Calculated properties

We ran r2SCAN+rVV10 with HSE06 band edges on Se on Sb's site in Ca2AuSb (Fm-3m) (in the growth that favours it most) and found that its formation energy (charge +1, Fermi level at VBM) is 1.19 eV and its formation energy (charge 0, Fermi level at VBM) is 1.51 eV.
We ran r2SCAN with HSE06 band edges on S$_{F}$ in KBOF$_{2}$ (P2$_{1}$/c, no. 14) (Wyckoff 4e, fractional coordinates (0.09, 0.72, 0.37), defect formation energy minimized over allowed chemical potentials) and found that its formation energy (charge 0, Fermi level at VBM) is 2.18 eV and its formation energy (charge -1, Fermi level at VBM) is 6.04 eV.
When S$_{i}$ in Sc$_{3}$InS$_{6}$ (R3, no. 146) (in the growth environment that most promotes this defect) is calculated with r2SCAN with HSE06 band edges (remark: further charges may be stable), the formation energy (charge +4, Fermi level at VBM) is -1.08 eV, the formation energy (charge +3, Fermi level at VBM) is -0.62 eV, the formation energy (charge +2, Fermi level at VBM) is -0.07 eV, the formation energy (charge +1, Fermi level at VBM) is 0.70 eV, the formation energy (charge 0, Fermi level at VBM) is 1.15 eV and the formation energy (charge -2, Fermi level at VBM) is 5.47 eV.
When F$_{O}$ in Tb$_{3}$WO$_{6}$(BO$_{3}$) (P6$_{3}$, no. 173) (6c site (0.2, 0.73, 0.67), most favorable growth conditions for this defect) is calculated with r2SCAN with HSE06 band edges (remark: further charges may be stable), the formation energy (charge +1, Fermi level at VBM) is -3.07 eV and the formation energy (charge 0, Fermi level at VBM) is 0.53 eV.
When H$_{i}$ in TlAlSiO$_{4}$ (Pnma, no. 62) (in the growth environment that most promotes this defect) is calculated with r2SCAN with HSE06 band edges, the formation energy (charge +1, Fermi level at VBM) is -2.23 eV and the formation energy (charge -1, Fermi level at VBM) is 5.76 eV.
We ran r2SCAN with HSE06 band edges on H$_{i}$ in Sr$_{2}$TeF$_{2}$ (I4/mmm, no. 139) (in the growth environment that most promotes this defect) and found that its formation energy (charge +1, Fermi level at VBM) is 0.95 eV, its formation energy (charge 0, Fermi level at VBM) is 2.22 eV and its formation energy (charge -1, Fermi level at VBM) is 3.80 eV.
We ran r2SCAN+rVV10 with HSE06 band edges on Se$_{Si}$ in Ag$_{2}$CdSiSe$_{4}$ (I$\bar{4}$2m, no. 121) (in the growth environment that most promotes this defect) (remark: further charges may be stable) and found that its formation energy (charge 0, Fermi level at VBM) is 1.48 eV, its formation energy (charge -1, Fermi level at VBM) is 2.70 eV and its formation energy (charge -2, Fermi level at VBM) is 4.03 eV.
We ran r2SCAN with HSE06 band edges on Fe$_{Zn}$ in ilmenite-type zinc metatitanate (R$\bar{3}$, no. 148) (in the growth environment that most promotes this defect) (remark: further charges may be stable) and found that its formation energy (charge +4, Fermi level at VBM) is -3.85 eV, its formation energy (charge +3, Fermi level at VBM) is -4.76 eV, its formation energy (charge +2, Fermi level at VBM) is -3.73 eV, its formation energy (charge +1, Fermi level at VBM) is -2.81 eV and its formation energy (charge -1, Fermi level at VBM) is 4.36 eV.
We ran r2SCAN+rVV10 with HSE06 band edges on Dy$_{i}$ in KDyS$_{2}$ (R$\bar{3}$m, no. 166) (in the growth environment that most promotes this defect) (remark: further charges may be stable) and found that its formation energy (charge 0, Fermi level at VBM) is 4.70 eV.
When La on Sb's site in LaSbS2Br2 (P21/c) (site 4e at 0.23 0.05 0.96, in the growth that favours it most) is calculated with r2SCAN+rVV10 with HSE06 band edges (remark: further charges may be stable), the formation energy (charge +2, Fermi level at VBM) is -1.40 eV and the formation energy (charge 0, Fermi level at VBM) is 0.34 eV.
When V$_{O}$ in HfSnO$_{4}$ (Cmmm, no. 65) (Wyckoff position 4i (0, 0.31, 0), at the chemical potential limit that most favours the defect) is calculated with r2SCAN with HSE06 band edges, the formation energy (charge +2, Fermi level at VBM) is -2.89 eV, the formation energy (charge +1, Fermi level at VBM) is -0.42 eV, the formation energy (charge 0, Fermi level at VBM) is 2.08 eV, the formation energy (charge -1, Fermi level at VBM) is 6.13 eV and the formation energy (charge -2, Fermi level at VBM) is 10.32 eV.
We ran r2SCAN+rVV10 with HSE06 band edges on La$_{Ba}$ in BaMg$_{2}$Bi$_{2}$ (P$\bar{3}$m1, no. 164) (in the growth environment that most promotes this defect) and found that its formation energy (charge +1, Fermi level at VBM) is -0.70 eV and its formation energy (charge 0, Fermi level at VBM) is 0.41 eV.